DFT-r2SCAN run on CuCo4GaS8 (F-43m) finished: strongest Raman line = 286 cm-1, strongest Raman line percent of area = 26, strongest Raman line efficiency = 5900 ×10⁻⁹ per cm per sr, total Raman efficiency = 23000 ×10⁻⁹ per cm per sr, mean electronic permittivity = 14.01
DFT-HSE06 run on RhV4S8 (P-1) finished: calculated band gap = 0.90 eV